Compound & Symmetry & Theory & Strongest infrared line [cm-1] & Strongest infrared line's intensity [km/mol] & Total infrared intensity [km/mol] & Highest polar longitudinal frequency [cm-1] \\
\hline
rhombohedral MgSbF$_6$ & R$\bar{3}$ & r2SCAN and HSE06 & 406 & 1490 & 2732 & 574 \\
BiAlTe3 & P21/m & r2SCAN+rVV10 and r2SCAN & 352 & 366 & 1426 & 374 \\
Ba4RhSbO8 & Cmmm & r2SCAN & 593 & 1725 & 11050 & 691 \\
orthorhombic Ca$_2$MgMoN$_4$ & Pmn2$_1$ & r2SCAN & 625 & 2091 & 8345 & 902 \\